Pd8As2P (space group C2/m)
functional: optB88-vdW
DOS near E$_{F}$ (about ±0.4 eV): 0.361 states/eV per atom

Nb$_{2}$VW$_{2}$Mo$_{4}$ (space group No. 12)
functional: r2SCAN
ρλ product along the least favorable axis: 8.88 ×10⁻¹⁶ Ω m²

Y$_{3}$RuRh$_{2}$ (space group No. 65), 99Ru Mössbauer effect
functional: r2SCAN
Ru isomer shift relative to Ru metal: -0.19 mm/s
quadrupole coupling eQV_zz at the Ru site: 0.06 mm/s

Hf2AgAu3 (space group P4mm)
functional: r2SCAN
log-log slope of magnetic moment versus volume: 0.31
bulk modulus: 157 GPa